DFT results

compound, space group, system, experimental value, functional, remark, result
MnTi(BO3)2, R-3, -, -, r²SCAN+U, -, S_vib(50 K) 4 J/(mol K); S_vib(100 K) 25 J/(mol K); S_vib(200 K) 83 J/(mol K); S_vib(298 K) 137 J/(mol K); S_vib(600 K) 268 J/(mol K); S_vib(1000 K) 382 J/(mol K)
platinum(IV) sulfide (PtS2), "R-3m, rhombohedral", -, PtS2 (P-3m1): standard entropy = 74.7 J/(mol K) (298 K), r²SCAN+rVV10, -, S_vib(50 K) 6.9 J/(mol K); S_vib(100 K) 20.7 J/(mol K); S_vib(200 K) 51.0 J/(mol K); S_vib(298 K) 75.3 J/(mol K); S_vib(600 K) 123.9 J/(mol K); S_vib(1000 K) 161.4 J/(mol K)
Lu2IrO6, "P42/mnm, tetragonal", -, -, "r²SCAN, harmonic", -, "upper bound over lower bound of the lowest forbidden phonon frequency range (DFT-r2SCAN, 1 if there is none) 1.12; zero-point energy (r2SCAN) 63.1 meV per atom; r2SCAN vibrational entropy at 298 K 194.4 J/(mol K)"
TiSi3, "Imma, orthorhombic", -, -, "PET-MAD, harmonic, on a structure that the potential relaxed and DFT didn't", -, "first phononic band gap edge ratio from a machine-learned interatomic potential (upper/lower, 1 when there is no gap) 1; MLIP zero-point energy E_ZPE 54.6 meV per atom; vibrational entropy at 298 K from a machine-learning potential 82.4 J/(mol K)"
calcium ferrite-type CaAl2O4, -, -, "CaAl2O4 (P21/c): heat capacity = 118 J/(mol K) (powder, 298 K, adiabatic calorimetry)", r2SCAN, -, heat capacity Cv at 50 K 3.5 J/(mol K); heat capacity Cv at 100 K 25.9 J/(mol K); heat capacity Cv at 200 K 84.7 J/(mol K); heat capacity Cv at 298 K 120.4 J/(mol K); heat capacity Cv at 600 K 157.5 J/(mol K); heat capacity Cv at 1000 K 168.0 J/(mol K)
Ti3NbSn2N2, P3m1, -, -, r2SCAN, -, E_above_hull 76 meV per atom; cohesive energy per atom 5.62 eV atom⁻¹; density of states at the Fermi level 0.58 per eV per atom; unrenormalised electronic heat capacity coefficient 10.88 mJ/(mol K²); ρ 7.07 g/cm³; energy of formation including the spin-orbit interaction -1.042 eV atom⁻¹
La2GaAl2Ge, "P-6m2, hexagonal", -, -, r2SCAN, -, E_above_hull 0.0 meV per atom; cohesive energy per atom 4.38 eV atom⁻¹; density of states at the Fermi level 0.41 per eV per atom; unrenormalised electronic heat capacity coefficient 5.82 mJ/(mol K²); ρ 5.44 g/cm³
Y2RhAu, "P4/mmm, tetragonal", -, -, r2SCAN, -, E_above_hull 28 meV per atom; cohesive energy per atom 5.16 eV atom⁻¹; density of states at the Fermi level 0.55 per eV per atom; unrenormalised electronic heat capacity coefficient 5.16 mJ/(mol K²); ρ 9.22 g/cm³; energy of formation including the spin-orbit interaction -0.899 eV atom⁻¹
LaPt2Zn2, P4/mmm, -, -, r2SCAN, -, E_above_hull 6 meV per atom; cohesive energy per atom 4.54 eV atom⁻¹; density of states at the Fermi level 0.46 per eV per atom; unrenormalised electronic heat capacity coefficient 5.35 mJ/(mol K²); ρ 11.19 g/cm³; energy of formation including the spin-orbit interaction -0.872 eV atom⁻¹
La2HfO5, Pnma, -, -, r2SCAN, -, heat capacity Cv at 50 K 36.0 J/(mol K); heat capacity Cv at 100 K 80.8 J/(mol K); heat capacity Cv at 200 K 138.4 J/(mol K); heat capacity Cv at 298 K 164.8 J/(mol K); heat capacity Cv at 600 K 189.6 J/(mol K); heat capacity Cv at 1000 K 196.0 J/(mol K)
Li3MoBr8, "P2, monoclinic", -, -, r²SCAN+U+rVV10, -, E_above_hull 104 meV per atom; density of states at the Fermi level 0.41 per eV per atom; unrenormalised electronic heat capacity coefficient 11.6 mJ/(mol K²); ρ 4.09 g/cm³
Mg2CrPt9, P4/mmm, -, -, r2SCAN, -, E_above_hull 0.0 meV per atom; cohesive energy per atom 5.37 eV atom⁻¹; density of states at the Fermi level 0.92 per eV per atom; unrenormalised electronic heat capacity coefficient 25.9 mJ/(mol K²); ρ 17.08 g/cm³; energy of formation including the spin-orbit interaction -0.509 eV atom⁻¹
PdAu, "R-3m, rhombohedral", -, -, "a learned potential, quasi-harmonic to first order, at constant pressure, without any electrons' part, on a structure that the potential relaxed and DFT didn't", -, heat capacity at constant pressure at 300 K by a learned potential 49.4 J/(mol K)
TiAg3, "Fm-3m, cubic", -, -, PBEsol+DMFT, -, γel 12.308 mJ/(mol K²)
Zr2V3Co, "Amm2, orthorhombic", -, -, r2SCAN, -, E_above_hull 32 meV per atom; cohesive energy per atom 5.10 eV atom⁻¹; density of states at the Fermi level 0.92 per eV per atom; unrenormalised electronic heat capacity coefficient 13.02 mJ/(mol K²); ρ 6.89 g/cm³
La(CN2)F, "P21/m, monoclinic", -, -, r2SCAN, -, S_vib(50 K) 7.5 J/(mol K); S_vib(100 K) 28.0 J/(mol K); S_vib(200 K) 70.5 J/(mol K); S_vib(298 K) 103.5 J/(mol K); S_vib(600 K) 173.0 J/(mol K); S_vib(1000 K) 230.5 J/(mol K)
Lu2Co3Si5, C2/c, -, -, r2SCAN, -, E_above_hull 0.0 meV per atom; cohesive energy per atom 5.31 eV atom⁻¹; density of states at the Fermi level 0.35 per eV per atom; unrenormalised electronic heat capacity coefficient 8.3 mJ/(mol K²); ρ 7.87 g/cm³
Mg3La2Co2(100), "C2/m, monoclinic", 5.0 Å thin film, -, PBEsol+DMFT, -, γel 15.673 mJ/(mol K²)
Hf2CBi, "P63/mmc, hexagonal", -, -, "r²SCAN, harmonic", -, "upper bound over lower bound of the lowest forbidden phonon frequency range (DFT-r2SCAN, 1 if there is none) 2.57; zero-point energy (r2SCAN) 40.7 meV per atom; r2SCAN vibrational entropy at 298 K 130.0 J/(mol K)"
FeCu2Ga3, "P4/mmm, tetragonal", -, -, PBEsol+DMFT, -, γel 3.858 mJ/(mol K²)
La7CoAu2, "C2/c, monoclinic", -, -, r2SCAN, -, E_above_hull 90 meV per atom; cohesive energy per atom 4.22 eV atom⁻¹; density of states at the Fermi level 1.00 per eV per atom; unrenormalised electronic heat capacity coefficient 23.5 mJ/(mol K²); ρ 8.13 g/cm³; energy of formation including the spin-orbit interaction -0.321 eV atom⁻¹
HfRh2Cu, "Fm-3m, cubic", -, -, r2SCAN, -, E_above_hull 57 meV per atom; cohesive energy per atom 5.92 eV atom⁻¹; density of states at the Fermi level 0.70 per eV per atom; unrenormalised electronic heat capacity coefficient 6.60 mJ/(mol K²); ρ 12.55 g/cm³; energy of formation including the spin-orbit interaction -0.637 eV atom⁻¹
non-crystalline Si0.4Al0.25Ge0.22B0.13O1.81, -, -, -, r²SCAN+rVV10, a learned potential made the glass; the cells have voids, phonon contribution to the entropy at 300 K 1.85 k_B per atom; zero-point energy per atom 98.2 meV per atom
Co2PdNi3, "P3m1, trigonal", -, -, PBEsol+DMFT, -, γel 117.90 mJ/(mol K²)
HfVS4, "C2/m, monoclinic", -, -, r²SCAN+rVV10, -, E_above_hull 86 meV per atom; cohesive energy per atom 5.34 eV atom⁻¹; density of states at the Fermi level 0.26 per eV per atom; unrenormalised electronic heat capacity coefficient 3.66 mJ/(mol K²); ρ 4.92 g/cm³; energy of formation including the spin-orbit interaction -1.355 eV atom⁻¹
Y2Zr3Si4, "P21/c, monoclinic", -, -, r2SCAN, -, E_above_hull 0.0 meV per atom; cohesive energy per atom 5.83 eV atom⁻¹; density of states at the Fermi level 0.61 per eV per atom; unrenormalised electronic heat capacity coefficient 12.87 mJ/(mol K²); ρ 5.15 g/cm³
Sr5Sn3F, "I4/mcm, tetragonal", -, -, r2SCAN, -, E_above_hull 0.0 meV per atom; cohesive energy per atom 3.54 eV atom⁻¹; density of states at the Fermi level 0.43 per eV per atom; unrenormalised electronic heat capacity coefficient 9.18 mJ/(mol K²); ρ 4.56 g/cm³; energy of formation including the spin-orbit interaction -1.359 eV atom⁻¹
Mn15O20Br6, "Fm-3m, cubic", -, -, r²SCAN+U, -, S_vib(50 K) 57 J/(mol K); S_vib(100 K) 226 J/(mol K); S_vib(200 K) 566 J/(mol K); S_vib(298 K) 857 J/(mol K); S_vib(600 K) 1476 J/(mol K); S_vib(1000 K) 1976 J/(mol K)
Pd2NiGa, "Fmmm, orthorhombic", -, -, r2SCAN, -, E_above_hull 94 meV per atom; cohesive energy per atom 4.31 eV atom⁻¹; density of states at the Fermi level 0.54 per eV per atom; unrenormalised electronic heat capacity coefficient 5.04 mJ/(mol K²); ρ 10.49 g/cm³
TiTaSi2As2, "P4mm, tetragonal", -, -, r2SCAN, -, E_above_hull 11 meV per atom; cohesive energy per atom 5.24 eV atom⁻¹; density of states at the Fermi level 0.29 per eV per atom; unrenormalised electronic heat capacity coefficient 4.08 mJ/(mol K²); ρ 7.59 g/cm³; energy of formation including the spin-orbit interaction -0.614 eV atom⁻¹
Dy3InN, Pm-3m, -, -, r2SCAN, -, S_vib(50 K) 25.0 J/(mol K); S_vib(100 K) 72.5 J/(mol K); S_vib(200 K) 139.0 J/(mol K); S_vib(298 K) 184.0 J/(mol K); S_vib(600 K) 267.5 J/(mol K); S_vib(1000 K) 330.5 J/(mol K)
non-crystalline Ta0.54Y0.29Zr0.17O2.125, -, -, -, r²SCAN+rVV10, a learned potential made the glass, phonon contribution to the entropy at 300 K 2.42 k_B per atom; zero-point energy per atom 68.9 meV per atom